crystal, case, theory, remark, result
amorphous Hf2Si2O5N2, "Ge on Si's site, mean over sites", hybrid DFT (HSE06), this method missed its lab check in oxides; a learned potential made the glass; only 1 of 6 sites gave a value, "vertical charge transition level above the VBM, charge 0 to +1 -0.38 eV; vertical (Franck–Condon) 0 → +1 transition level below the CBM 4.69 eV"
amorphous Y2O3, "Cl interstitial, mean across sites", hybrid DFT (HSE06), this method missed its lab check; a learned potential made the glass; only 3 of 6 sites gave a value, "vertical charge transition level above the VBM, charge 0 to -1 2.92 eV; vertical (Franck–Condon) 0 → -1 transition level below the CBM 2.34 eV"
amorphous ZnSnO3, "O self-interstitial, mean across sites", hybrid DFT (HSE06), this method missed its lab check; a learned potential made the glass; often inside a band, "vertical charge transition level above the VBM, charge +1 to 0 3.04 eV; vertical (Franck–Condon) +1 → 0 transition level below the CBM -0.54 eV; vertical charge transition level above the VBM, charge -1 to -2 3.03 eV; vertical (Franck–Condon) -1 → -2 transition level below the CBM -0.52 eV"
amorphous SnO2, "N atom occupying an O site, mean across sites", hybrid DFT (HSE06), this method missed its lab check; a learned potential made the glass; only 2 of 6 sites gave a value, "vertical charge transition level above the VBM, charge 0 to +1 -0.10 eV; vertical (Franck–Condon) 0 → +1 transition level below the CBM 2.39 eV"
amorphous Sc2O3, "H on O's site, mean over sites", hybrid DFT (HSE06), this method missed its lab check; a learned potential made the glass, "vertical charge transition level above the VBM, charge 0 to +1 3.61 eV; vertical (Franck–Condon) 0 → +1 transition level below the CBM 1.87 eV; vertical charge transition level above the VBM, charge -1 to 0 3.92 eV; vertical (Franck–Condon) -1 → 0 transition level below the CBM 1.60 eV"
amorphous HfAl2O5, "W on Hf's site, mean over sites", hybrid DFT (HSE06), this method missed its lab check; a learned potential made the glass, "vertical charge transition level above the VBM, charge 0 to +1 2.25 eV; vertical (Franck–Condon) 0 → +1 transition level below the CBM 3.48 eV; vertical charge transition level above the VBM, charge 0 to -1 5.82 eV; vertical (Franck–Condon) 0 → -1 transition level below the CBM -0.04 eV; vertical charge transition level above the VBM, charge -1 to 0 3.30 eV; vertical (Franck–Condon) -1 → 0 transition level below the CBM 2.43 eV"
amorphous Zr2Al2O7, "W atom occupying a Zr site, mean across sites", hybrid DFT (HSE06), this method missed its lab check; a learned potential made the glass, "vertical charge transition level above the VBM, charge 0 to +1 2.48 eV; vertical (Franck–Condon) 0 → +1 transition level below the CBM 2.79 eV; vertical charge transition level above the VBM, charge -1 to 0 3.15 eV; vertical (Franck–Condon) -1 → 0 transition level below the CBM 2.12 eV"
amorphous Si4O5N2, "Bi on Si's site, mean over sites", hybrid DFT (HSE06), this method missed its lab check in oxides; a learned potential made the glass; HSE06 spreads holes too much in silica; only 2 of 6 sites gave a value, "vertical charge transition level above the VBM, charge 0 to +1 0.19 eV; vertical (Franck–Condon) 0 → +1 transition level below the CBM 5.63 eV; vertical charge transition level above the VBM, charge -1 to 0 0.48 eV; vertical (Franck–Condon) -1 → 0 transition level below the CBM 4.86 eV"
amorphous AlN, "Au on Al's site, mean over sites", hybrid DFT (HSE06), this method missed its lab check in oxides; a learned potential made the glass, "vertical charge transition level above the VBM, charge +1 to 0 1.41 eV; vertical (Franck–Condon) +1 → 0 transition level below the CBM 2.13 eV; vertical charge transition level above the VBM, charge 0 to -1 2.48 eV; vertical (Franck–Condon) 0 → -1 transition level below the CBM 1.03 eV; vertical charge transition level above the VBM, charge -1 to 0 0.55 eV; vertical (Franck–Condon) -1 → 0 transition level below the CBM 2.99 eV"
amorphous Ta2O5, "Re atom occupying a Ta site, mean across sites", hybrid DFT (HSE06), this method missed its lab check; a learned potential made the glass, "vertical charge transition level above the VBM, charge 0 to +1 1.83 eV; vertical (Franck–Condon) 0 → +1 transition level below the CBM 3.05 eV; vertical charge transition level above the VBM, charge 0 to -1 4.78 eV; vertical (Franck–Condon) 0 → -1 transition level below the CBM 0.13 eV; vertical charge transition level above the VBM, charge -1 to 0 2.24 eV; vertical (Franck–Condon) -1 → 0 transition level below the CBM 2.64 eV"
amorphous Al2O3, "interstitial Mg, mean over sites", hybrid DFT (HSE06), this method missed its lab check; a learned potential made the glass, "vertical charge transition level above the VBM, charge +1 to +2 2.62 eV; vertical (Franck–Condon) +1 → +2 transition level below the CBM 2.85 eV; vertical charge transition level above the VBM, charge 0 to +1 2.11 eV; vertical (Franck–Condon) 0 → +1 transition level below the CBM 3.36 eV"
amorphous La2Si2O7, "Pt interstitial, mean across sites", hybrid DFT (HSE06), this method missed its lab check; a learned potential made the glass, "vertical charge transition level above the VBM, charge +1 to +2 0.68 eV; vertical (Franck–Condon) +1 → +2 transition level below the CBM 5.15 eV; vertical charge transition level above the VBM, charge +1 to 0 4.39 eV; vertical (Franck–Condon) +1 → 0 transition level below the CBM 1.44 eV; vertical charge transition level above the VBM, charge 0 to +1 0.64 eV; vertical (Franck–Condon) 0 → +1 transition level below the CBM 5.19 eV"
amorphous HfO2, "Na atom occupying a Hf site, mean across sites", hybrid DFT (HSE06), this method missed its lab check; a learned potential made the glass; only 2 of 6 sites gave a value, "vertical charge transition level above the VBM, charge -3 to -2 0.31 eV; vertical (Franck–Condon) -3 → -2 transition level below the CBM 5.22 eV"
amorphous ZrO2, "Cl interstitial, mean across sites", hybrid DFT (HSE06), this method missed its lab check; a learned potential made the glass; only 3 of 6 sites gave a value, "vertical charge transition level above the VBM, charge +1 to 0 4.85 eV; vertical (Franck–Condon) +1 → 0 transition level below the CBM 0.35 eV"
amorphous InGaZnO4, "electrons trapped by the film itself, mean across sites", hybrid DFT (HSE06), this method missed its lab check; a learned potential made the glass; only 1 of 6 sites gave a value, "vertical charge transition level above the VBM, charge -1 to 0 2.34 eV; vertical (Franck–Condon) -1 → 0 transition level below the CBM 0.43 eV; vertical charge transition level above the VBM, charge -1 to -2 3.61 eV; vertical (Franck–Condon) -1 → -2 transition level below the CBM -0.84 eV; vertical charge transition level above the VBM, charge -2 to -1 2.22 eV; vertical (Franck–Condon) -2 → -1 transition level below the CBM 0.55 eV"
amorphous TiO2, "N on O's site, mean over sites", hybrid DFT (HSE06), this method missed its lab check; a learned potential made the glass, "vertical charge transition level above the VBM, charge 0 to +1 0.35 eV; vertical (Franck–Condon) 0 → +1 transition level below the CBM 3.89 eV; vertical charge transition level above the VBM, charge 0 to -1 3.17 eV; vertical (Franck–Condon) 0 → -1 transition level below the CBM 1.07 eV; vertical charge transition level above the VBM, charge -1 to 0 0.74 eV; vertical (Franck–Condon) -1 → 0 transition level below the CBM 3.50 eV"